Calculated properties

Crystal & Symmetry & Theory & r2SCAN volume at room temperature including vibrational effects [Å3/atom] \\
\hline
CaNiO$_3$ & Cmcm & r2SCAN, at 300 K with vibrations & 10.08 \\
Al$_4$C$_4$Zr & P-3m1 & r2SCAN, at 300 K with vibrations & 11.94 \\
LaThCo4B4 & P4/mmm & r2SCAN, at 300 K with vibrations & 12.99 \\
tavorite vanadium fluorophosphate & - & r2SCAN+rVV10, at 300 K with vibrations & 11.42 \\
Al$_2$GdNi & Cmcm & r2SCAN, at 300 K with vibrations & 18.20 \\